thallium bismuth vanadium oxide (Tl₃BiV₂O₈) (space group P3̄m1, trigonal) by r²SCAN => magnetic moment per formula unit 0.01 μB
thallium vanadium oxide (Tl₃V₅O₁₄) (space group P31m, trigonal) by PBEsol => net magnetic moment 0.00 μB per formula unit